DFT results

When RbNpO2(NO3)3 in R-3c is calculated with r2SCAN+U, the EFG tensor eigenvalue V_zz for Rb is -3.29 ×10²¹ V/m², the EFG asymmetry parameter η at the Rb site is 0.04, the absolute value of the nuclear quadrupole coupling constant of rubidium is 10.6 MHz, the highest zero-field quadrupole resonance frequency of the Rb nuclei is 5.31 MHz, the EFG tensor eigenvalue V_zz for N is 0.77 ×10²¹ V/m² and the EFG asymmetry parameter η at the N site is 0.48.

When Lu2BaS4 in Pnma (600 K) is calculated with r2SCAN, the force from third-order IFCs as % of that from second-order IFCs at classical thermal displacements is 25, the 4ph percentage of the scattering rate of heat-carrying modes is 8 and the percentage of κ_lat carried by phonon coherences is 12.